DFT results

| formula | space group | theory | remark | ratio of bulk modulus to shear modulus | longitudinal sound velocity vL [km s⁻¹] | shear-wave speed cs [km s⁻¹] | Debye velocity [km s⁻¹] | Debye temperature TD [K] | amorphous limit of the lattice thermal conductivity [W/(m·K)] |
|---|---|---|---|---|---|---|---|---|---|
| rhodium gallium sulfide Rh3Ga2S2 | R-3m | r2SCAN | metallic, and in good metals electrons carry most of the heat | 1.99 | 5.21 | 2.86 | 3.19 | 377 | 0.96 |
| dysprosium nickel silicide DyNi10Si2 | P4/nmm | r2SCAN | metallic, and in good metals electrons carry most of the heat | 2.25 | 5.81 | 3.07 | 3.43 | 450 | 1.3 |
| Ta-Nb-Zn compound Ta3Nb4Zn | P4/mmm | r2SCAN | metallic, and in good metals electrons carry most of the heat | 3.96 | 4.56 | 1.98 | 2.24 | 257 | 0.70 |
| palladium tin arsenide Pd8SnAs2 | P-1 | r2SCAN | metallic, and in good metals electrons carry most of the heat | 3.91 | 4.44 | 1.94 | 2.19 | 259 | 0.73 |
| WMo3Te4S4 | P-6m2 | r²SCAN+rVV10 | metallic, and in good metals electrons carry most of the heat | 1.50 | 3.64 | 2.16 | 2.39 | 256 | 0.57 |
| Ca2Ag2In | P4/mbm | r2SCAN | metallic, and in good metals electrons carry most of the heat | 2.73 | 3.52 | 1.75 | 1.96 | 199 | 0.46 |
| K2NiO2 | I4/mmm | r²SCAN+U | - | 2.09 | 4.43 | 2.39 | 2.67 | 295 | 0.70 |
| Ti-Nb-Rh compound Ti4NbRh5 | P4/mmm | r2SCAN | metallic, and in good metals electrons carry most of the heat | 3.01 | 5.81 | 2.78 | 3.13 | 379 | 1.0 |
| Fe-Ga compound Fe5Ga | C2/m | r2SCAN | metallic, and in good metals electrons carry most of the heat | 1.97 | 5.82 | 3.20 | 3.57 | 465 | 1.3 |
| Cl1 In1 S4 Sb2 | C2/m | r²SCAN+rVV10 | - | 1.89 | 3.67 | 2.04 | 2.28 | 234 | 0.51 |
| Ta-V-Ga compound TaVGa | Imma | r2SCAN | metallic, and in good metals electrons carry most of the heat | 1.61 | 5.44 | 3.17 | 3.52 | 423 | 1.1 |
| Zr-Ni-Au-Al compound Zr3NiAu2Al3 | P-62m | r2SCAN | metallic, and in good metals electrons carry most of the heat | 2.07 | 5.33 | 2.89 | 3.22 | 368 | 0.91 |
| Ti-Nb-Au-Al compound TiNbAuAl | Pmmm | r2SCAN | metallic, and in good metals electrons carry most of the heat | 3.07 | 4.91 | 2.34 | 2.63 | 307 | 0.82 |
| La2NiSnN | P21/m | r2SCAN | metallic, and in good metals electrons carry most of the heat | 2.43 | 4.17 | 2.15 | 2.41 | 253 | 0.58 |
| Bi3 O10 P2 | P-1 | r2SCAN | - | 1.64 | 4.22 | 2.45 | 2.72 | 343 | 0.91 |
| La-Pd-Al compound LaPd5Al2 | I4/mmm | r2SCAN | metallic, and in good metals electrons carry most of the heat | 2.79 | 4.61 | 2.27 | 2.55 | 298 | 0.79 |